## monoclinic Zn<sub>2</sub>P<sub>2</sub>S<sub>6</sub> [C2/m, no. 12]
AFQMC on cohesion (with the RPA's size correction) results
cohesive energy by AFQMC: 3.33 eV per atom
share of the cohesive energy that comes from correlation: 51 %

## tetragonal BeGeAs<sub>2</sub> [I-42d, no. 122]
AFQMC on cohesion (with the RPA's size correction) results
cohesive energy by AFQMC: 3.619 eV per atom
share of the cohesive energy that comes from correlation: 46 %

## orthorhombic SiNCl [Pca2<sub>1</sub>, no. 29]
AFQMC on cohesion (with the RPA's size correction) results
cohesive energy by AFQMC: 5.032 eV per atom
share of the cohesive energy that comes from correlation: 35 %

## tetragonal ordered Hg<sub>0.75</sub>Cd<sub>0.25</sub>S [I-42m, no. 121]
AFQMC on cohesion (with the RPA's size correction) results
cohesive energy by AFQMC: 2.23 eV per atom
share of the cohesive energy that comes from correlation: 54 %